Formula & Symmetry & Case & Theory & Result \\
\hline
SnPt₂Se₆ & P-3m1 & +1.5% (0001) biaxial strain, out-of-plane dimension fixed & rVV10 & density of states within about 0.2 eV of the Fermi energy 0.192 states/eV per atom; energy relative to the unstrained structure 5.746 meV per atom; ⟨σ∥⟩ (tension positive) 2.522 GPa \\
WMoRu2 & P4/mmm & - & HSE03 & density of states within about 0.2 eV of the Fermi energy 0.832 states/eV per atom; ⟨vF⟩ 6.758 10⁵ m/s \\
Co₄PtPd₂Ni₃ & P4mm & at p = 10 GPa & r²SCAN & density of states within about 0.2 eV of the Fermi energy 0.834 states/eV per atom; spin polarization around the Fermi energy -62.00 %; largest single-site spin moment (m_max) 2.071 μ_B \\
TaNb₂W₃ & P4/mmm & (110) face, d_slab = 4.5 Å & r²SCAN & density of states within about 0.2 eV of the Fermi energy 1.202 states/eV per atom \\
CaRhGa₃ & I4mm & - & OFR2 & density of states within about 0.2 eV of the Fermi energy 0.503 states/eV per atom \\
TaRh₂Al & P4/mmm & uniaxially strained by -3% along [110] & r²SCAN & density of states within about 0.2 eV of the Fermi energy 0.463 states/eV per atom; ⟨vF⟩ 6.382 10⁵ m/s; energy relative to the unstrained structure 9.653 meV per atom; tension-positive uniaxial stress -7.001 GPa \\
NbMoTi6 & P4/mmm & - & r²SCAN & density of states within about 0.2 eV of the Fermi energy 1.359 states/eV per atom \\
TiPtPdZn & I-4m2 & in the unit cell of ScPtPdZn & revTPSS & density of states within about 0.2 eV of the Fermi energy 0.616 states/eV per atom; ⟨vF⟩ 2.159 10⁵ m/s \\